First-principles data

Mn4PdNi [Amm2] by PBEsol+DMFT -> electronic heat capacity coefficient γ 27.822 mJ/(mol K²)
Ti<sub>3</sub>Ru<sub>2</sub>Ir intermetallic [I4/mmm], +2.4% biaxial strain in the (001) plane, other dimensions held by PBEsol+DMFT -> electronic heat capacity coefficient γ 12.912 mJ/(mol K²)